Simulation summary

1. Na2MgAlF7 (space group Imma): r2SCAN+U, scaled to measurement energy of Mn²⁺'s emission from r2SCAN+U 2.01 eV
2. ordered Mg<sub>0.5</sub>Zn<sub>0.5</sub>S (space group No. 115): r2SCAN+U, scaled to measurement energy of Mn²⁺'s emission from r2SCAN+U 2.25 eV
3. Mg<sub>2</sub>SnO<sub>4</sub> (space group No. 91): r2SCAN+U, scaled to measurement energy of Mn²⁺'s emission from r2SCAN+U 2.53 eV